First-principles data

Calculations on BaMg12Au6 in R-3m with r2SCAN meta-GGA yield a total magnetic moment per formula unit of 0.00 μ_B.
With r2SCAN+U, we obtain for ZnMnIn4O8 in F-43m a magnetic moment of 0.00 μB/formula unit.
With r2SCAN meta-GGA, we obtain for Zr6GeN2Te in Pmmn a total spin moment of 0.00 μB per formula unit.
With DFT (PBE), we obtain for HgTh2N2 in I4/mmm a magnetic moment of 0.00 μB per formula unit.
With r2SCAN meta-GGA, we obtain for Be6GeO8 in I-42m a magnetic moment per formula unit of 0.00 μB.
With r2SCAN meta-GGA, we obtain for Pd5PbTe2 in I4/mmm a net magnetic moment of 0.00 μB/formula unit.
With BLYP, we obtain for MnAl3 in Pm-3m (remark: other calculations of this phase find no net moment) a net magnetic moment of 2.20 μB/formula unit.
With r2SCAN+U, we obtain for Ca3Mg2Fe(CO3)6 in P-1 a net magnetisation of 0.00 μB per formula unit.
Calculations on CuSc2SbTe2 in P2/m with r2SCAN+rVV10 yield a total spin moment of 0.00 μB/formula unit.
With AM05, we obtain for full-Heusler Ru2VGe (remark: in its own antiferromagnetic order) a total magnetic moment per formula unit of 0.00 μ_B.
Calculations on Cr4O11 in C2/m with r2SCAN+U yield a magnetic moment of 0.00 μB/formula unit.
With DFT-LDA, we obtain for TiCo2Cu in P4/mmm a magnetic moment per formula unit of 0.60 μB.
With r2SCAN meta-GGA, we obtain for CaGeO3 in R-3c a total spin moment per formula unit of 0.00 μB.
With DFT (PBEsol), we obtain for AgCuF6 in R-3 a net magnetic moment of 0.01 μB per formula unit.
Calculations on LiMgF3 in R-3 with DFT (PBEsol) yield a net magnetisation of 0.00 μB per formula unit.
Calculations on BiVN2Br2 in Amm2 with AM05 yield a total magnetic moment of 0.00 μB/formula unit.
With DFT-LDA, we obtain for TiCo2Al in P4/mmm a total magnetic moment per formula unit of 0.00 μ_B.
With DFT (PBEsol), we obtain for ScHfN2 in R-3m a net magnetisation of 0.00 μB per formula unit.
Calculations on Cu2Sb-type Mn2Sb with vdW-DF3-opt2 yield a magnetic moment per formula unit of 1.5 μB.
With r2SCAN+U, we obtain for LiCuO2 in Pmmm a net moment per formula unit of 0.00 μB.
With r2SCAN meta-GGA, we obtain for MgTeO4 in P2/c a total magnetic moment of 0.00 μB per formula unit.
With DFT (PBEsol), we obtain for Al2Co2Ni2CuAg in Cmmm (remark: another spin order may be lower) a net magnetic moment of 1.70 μB per formula unit.
With r2SCAN+U, we obtain for Mo(PO4)F in C2/m a net magnetic moment of 0.00 μB/formula unit.
Calculations on Cu2GeO3 in Cmc21 with r2SCAN+U yield a total magnetic moment of 0.00 μB/formula unit.
With rVV10, we obtain for Ca2FeO3Br in P4/nmm (remark: not the ground state) a magnetic moment per formula unit of 4.22 μB.
Calculations on Mn2SnS6 in C2/m with PBEsol+SOC (remark: other calculations of this phase find no net moment) yield a magnetic moment per formula unit of 5.99 μB.
Calculations on Sc2MnCo2Al in C2/m with AM05 (remark: another spin order may be lower) yield a net moment of 2.62 μB/formula unit.
Calculations on Na2CeCo3F12 in R-3m with r2SCAN+U yield a total magnetic moment per formula unit of 3.00 μB.
With r2SCAN meta-GGA, we obtain for CoNi in R-3m a net magnetic moment of 2.5 μB per formula unit.
With HSE06 hybrid DFT, we obtain for LaAuO3 in Ama2 a magnetic moment of 0.00 μB/formula unit.
Calculations on MgZrO3 in R3c with r2SCAN+rVV10 yield a magnetic moment of 0.00 μB/formula unit.
With r2SCAN+rVV10, we obtain for Co2Ge in P4/nmm a magnetic moment of 2.41 μB per formula unit.